GGA-PBEsol run on La2PdIrGa4 (Amm2) finished: elastic Debye temperature = 183.6 K
r²SCAN run on EuNiGe2 (Cmcm, #63) finished: magnetic moment = 0.00 μB per atom
r2SCAN+rVV10 run on Al(111) (Fm-3m) on a Ba5Ta4O15(0001) (P-3m1) substrate (remark: this method failed a lab check: work of separation) finished: work of separation = 0.54 J/m²
MACE-MPA-0 (machine-learned potential) run on BaAg2SnS4 (I222, #23), -3.6% [010] uniaxial strain, lateral dimensions fixed finished: lowest optical phonon at the zone centre (negative if imaginary) = 44.93 cm⁻¹
r2SCAN+rVV10 run on Ba2AlBi2 (Ibam, #72) finished: field gradient Vzz (Ba) = -1.89 ×10²¹ V/m², field gradient's asymmetry (Ba) = 0.75, quadrupole coupling size (Ba) = 10.8 MHz, highest NQR line (Ba) = 5.89 MHz, field gradient Vzz (Al) = -0.13 ×10²¹ V/m², field gradient's asymmetry (Al) = 0.76
r²SCAN run on HfPdCu2 (Pmmn, #59) finished: states at the Fermi level = 0.42 per eV per atom
MACE-MPA-0 (machine-learned potential) run on TaPt (Amm2) finished: lowest optical phonon at the zone centre (negative if imaginary) = 77.77 cm⁻¹
r2SCAN with HSE06 band edges run on beta-Lu2Si2O7, Si self-interstitial (remark: further charges may be stable) finished: transition level above valence band (0/-2) = 5.26 eV, transition level below conduction band (0/-2) = 1.27 eV
r²SCAN run on KSi2N3 (Cmc21) finished: formation energy = -1.11 eV per atom
r²SCAN run on MgO2 (Pa-3) (remark: The zero-point shift is larger than 1.5 eV, far beyond any that we have tested, so it's doubtful) finished: rms displacement along one axis (O, 0 K) = 5.3 pm, rms displacement along one axis (O, 300 K) = 7.0 pm, rms displacement along one axis (Mg, 0 K) = 4.8 pm, rms displacement along one axis (Mg, 300 K) = 6.8 pm
r²SCAN run on FeNiSbAs (Pmn21, #31) finished: formation energy = -0.10 eV per atom
r2SCAN+rVV10 run on BaHgSiSe4 (Ama2, #40) finished: field gradient Vzz (Ba) = 5.45 ×10²¹ V/m², field gradient's asymmetry (Ba) = 0.75, quadrupole coupling size (Ba) = 31.1 MHz, highest NQR line (Ba) = 17.0 MHz, field gradient Vzz (Si) = -0.96 ×10²¹ V/m², field gradient's asymmetry (Si) = 0.70
PBEsol, with HSE06's band energies run on CdAs2O6 (P-31m, #162) finished: acoustic phonons' share of the electrons' resistance, to the nearest 5% = 0.00 %, momentum relaxation time of electrons = 28 fs, electron mobility from full matrix elements, along the best axis = 190 cm²/(V s), size of the Seebeck coefficient with 10¹⁸ electrons per cm³, by that model = 290 μV/K, electrons' density-of-states mass on HSE06's bands = 0.29 mₑ, electron mobility in the basal plane, where the crystal is tetragonal, trigonal or hexagonal = 190 cm²/(V s)
PET-OMat-S (machine-learned potential) run on Ti2In3 (Fdd2, #43) (remark: without LO-TO splitting) finished: highest zone-center phonon = 222 cm⁻¹
r2SCAN+U+rVV10 run on VBr3 (P-1, #2), evaluated at temperature T = 600 K finished: frequency below which heat is carried (50%) = 37 cm-1, frequency below which heat is carried (90%) = 101 cm-1
r²SCAN run on Ta5VRh2 (P-4m2, #115) finished: states at the Fermi level per eV per atom of its element (Ta 5d) = 0.34, states at the Fermi level per eV per atom of its element (V 3d) = 0.81, states at the Fermi level per eV per atom of its element (Rh 4d) = 0.28
HSE run on Sr3ZnPdO6 (R-3c, #167), Li-for-Zn substitution (remark: further charges may be stable) finished: transition level above valence band (+1/0) = 0.41 eV, transition level below conduction band (+1/0) = 3.42 eV, transition level above valence band (0/-1) = 0.46 eV, transition level below conduction band (0/-1) = 3.36 eV
r2SCAN+U shifted to the HSE06 gap run on BiCoIrO6 (P42nm, #102) finished: calculated onset above band gap = 0.17 eV, onset of direct absorption at 10 per μm = 1.22 eV, direct absorption at 589 nm = 33 per μm, efficiency of an ideal solar cell 0.5 μm thick by direct absorption = 25.4 %
BLYP run on Nb3Ag4 (I4/mmm, #139) finished: density of states within about 0.2 eV of the Fermi level = 0.697 states/eV per atom
r2SCAN+U run on delafossite AgFeO2 (R-3m, #166), (01-12) facet, top layer O, then AgFe, from the bulk band edges finished: surface electron affinity = 4.02 eV
HSE06+SOC run on C4H5AgN4S2 (P-1, #2), p-type carriers finished: Seebeck coefficient at 300 K (doping 1e+18 per cm³) = 675 μV/K, Seebeck coefficient at 300 K (doping 1e+19 per cm³) = 477 μV/K, Seebeck coefficient at 300 K (doping 1e+20 per cm³) = 279 μV/K, Seebeck coefficient at 300 K (doping 1e+21 per cm³) = 86 μV/K
r²SCAN run on V5SiC2 (I4/mcm, #140) finished: density = 6.01 g/cm³, energy above competing phases = 16 meV/atom, cohesive energy = 6.02 eV/atom, states at Fermi level = 0.39 per eV per atom
r²SCAN run on La4Cu3Si3I (P-6m2) (remark: the magnetic order is undecided) finished: magnetic moment = 0.11 μB per atom
r2SCAN with HSE06 band edges run on crystalline Al3Ta in contact with amorphous ZrO2, interfacial oxygen 7 nm⁻² (remark: a learned potential made the glass; doubtful) finished: hole barrier = 4.243 eV